DFT results

compound, symmetry, method, result
rhombohedral Li2NbO6Ta, "R3, rhombohedral", DFT (PBEsol), unit cell volume (hexagonal axes) 333.0 Å³; number of formula units Z 3
tetragonal Mg2O4Si, "I-42d, tetragonal", r²SCAN+D3(BJ)-ATM, unit cell volume (Z = 4) 304.2 Å³